Task: estimate the r2SCAN result for tetragonal AgAl3Ba2Ge4 (P-4m2, #115).
Answer: plasma frequency 4.21 eV, root-mean-square Fermi velocity 8.47 ×10⁵ m/s, ρλ 28.6 ×10⁻¹⁶ Ω m², plasma frequency along the direction where it is lowest 1.28 eV, largest intraband plasma frequency 5.08 eV and resistivity–mean free path product along the best axis 20.6 ×10⁻¹⁶ Ω m²

Q: What does r2SCAN give for tetragonal Ta5Tc3 (P4/mmm, #123)?
A: The plasma frequency is 5.23 eV, the root-mean-square Fermi velocity is 7.79 ×10⁵ m/s, the ρλ is 14.6 ×10⁻¹⁶ Ω m², the plasma frequency along the direction where it is lowest is 4.17 eV, the largest intraband plasma frequency is 5.68 eV and the resistivity–mean free path product along the best axis is 12.5 ×10⁻¹⁶ Ω m².

Q: What does r2SCAN give for tetragonal Au2BaZn2 (I4/mmm, #139)?
A: The plasma frequency is 5.17 eV, the root-mean-square Fermi velocity is 7.59 ×10⁵ m/s, the ρλ is 15.1 ×10⁻¹⁶ Ω m², the plasma frequency along the direction where it is lowest is 4.09 eV, the largest intraband plasma frequency is 5.64 eV and the resistivity–mean free path product along the best axis is 12.8 ×10⁻¹⁶ Ω m².

Q: What does r2SCAN give for MoMnPt6 (P4/mmm)?
A: The plasma frequency is 3.65 eV, the root-mean-square Fermi velocity is 3.80 ×10⁵ m/s, the ρλ is 15.3 ×10⁻¹⁶ Ω m², the plasma frequency along the direction where it is lowest is 2.72 eV, the largest intraband plasma frequency is 4.03 eV and the resistivity–mean free path product along the best axis is 12.8 ×10⁻¹⁶ Ω m².

Task: estimate the r2SCAN result for orthorhombic AsPd6Sr2Te (Pmmn, #59).
Answer: plasma frequency 3.19 eV, root-mean-square Fermi velocity 4.83 ×10⁵ m/s, ρλ 25.1 ×10⁻¹⁶ Ω m², plasma frequency along the direction where it is lowest 2.54 eV, largest intraband plasma frequency 3.58 eV and resistivity–mean free path product along the best axis 20.5 ×10⁻¹⁶ Ω m²

Task: estimate the r2SCAN+rVV10 result for hexagonal La6PtSb2 (P-62m, #189).
Answer: plasma frequency 1.62 eV, root-mean-square Fermi velocity 2.20 ×10⁵ m/s, ρλ 44.5 ×10⁻¹⁶ Ω m², plasma frequency along the direction where it is lowest 1.43 eV, largest intraband plasma frequency 1.95 eV and resistivity–mean free path product along the best axis 32.2 ×10⁻¹⁶ Ω m²

Q: What does r2SCAN give for Sc2FeRhGa4 (Amm2)?
A: The plasma frequency is 2.38 eV, the root-mean-square Fermi velocity is 3.13 ×10⁵ m/s, the ρλ is 28.7 ×10⁻¹⁶ Ω m², the plasma frequency along the direction where it is lowest is 2.05 eV, the largest intraband plasma frequency is 2.73 eV and the resistivity–mean free path product along the best axis is 21.2 ×10⁻¹⁶ Ω m².

Task: estimate the r2SCAN result for tetragonal In3Ni12Ta (P4/mmm, #123).
Answer: plasma frequency 2.54 eV, root-mean-square Fermi velocity 2.42 ×10⁵ m/s, ρλ 22.7 ×10⁻¹⁶ Ω m², plasma frequency along the direction where it is lowest 1.81 eV, largest intraband plasma frequency 2.83 eV and resistivity–mean free path product along the best axis 18.0 ×10⁻¹⁶ Ω m²

Task: estimate the r2SCAN result for tetragonal Ca7Ni4Si13 (P4/m, #83).
Answer: plasma frequency 2.43 eV, root-mean-square Fermi velocity 3.25 ×10⁵ m/s, ρλ 29.1 ×10⁻¹⁶ Ω m², plasma frequency along the direction where it is lowest 1.65 eV, largest intraband plasma frequency 3.51 eV and resistivity–mean free path product along the best axis 14.8 ×10⁻¹⁶ Ω m²

Task: estimate the r2SCAN result for La2AgAu3Zn4 (P-4m2).
Answer: plasma frequency 4.60 eV, root-mean-square Fermi velocity 5.07 ×10⁵ m/s, ρλ 12.6 ×10⁻¹⁶ Ω m², plasma frequency along the direction where it is lowest 3.19 eV, largest intraband plasma frequency 5.16 eV and resistivity–mean free path product along the best axis 9.92 ×10⁻¹⁶ Ω m²

Q: What does r2SCAN give for Pt9Zn2In (P4/mmm)?
A: The plasma frequency is 5.31 eV, the root-mean-square Fermi velocity is 4.56 ×10⁵ m/s, the ρλ is 9.02 ×10⁻¹⁶ Ω m², the plasma frequency along the direction where it is lowest is 4.67 eV, the largest intraband plasma frequency is 5.61 eV and the resistivity–mean free path product along the best axis is 8.11 ×10⁻¹⁶ Ω m².

Task: estimate the r2SCAN result for monoclinic N3Sc2Zr2 (C2/m, #12).
Answer: plasma frequency 3.06 eV, root-mean-square Fermi velocity 3.95 ×10⁵ m/s, ρλ 21.9 ×10⁻¹⁶ Ω m², plasma frequency along the direction where it is lowest 2.84 eV, largest intraband plasma frequency 3.27 eV and resistivity–mean free path product along the best axis 19.6 ×10⁻¹⁶ Ω m²